Computed values

a learned potential predicts that Si0.79Mg0.21O1.583N0.138 glass has a density of 2.426 g/cm³, an atomic number density of 72.861 atoms/nm³ and an average cation CN of 4.119.
DFT-r2SCAN predicts that AlB2-type CaSi2 (#191) has an imaginary part of the dielectric constant due to interband transitions at 3 eV of 9.7 and an imaginary part of the dielectric constant due to interband transitions at 5 eV of 9.0.
DFT-PBEsol gives HfNbCN (P-6m2) a lowest zone-center optical phonon frequency (negative if imaginary) of 100.3 cm^-1, a phonon-induced electrical resistivity parallel to the basal plane at 300 K of 28.43 μΩ-cm, an e-ph resistivity at 300 K (I ∥ c) of 27.30 μΩ-cm, a λ of 0.237 and an electron MFP at 300 K of 12.03 nm.
r²SCAN+rVV10 gives monoclinic Ag2HgSnTe2Se2 (#5) a stiffness matrix element C11 of 48.6 GPa, a stiffness matrix element C12 of 30.6 GPa, a stiffness matrix element C13 of 25.0 GPa, a stiffness matrix element C22 of 46.7 GPa, a stiffness matrix element C23 of 34.2 GPa and a stiffness matrix element C33 of 54.9 GPa.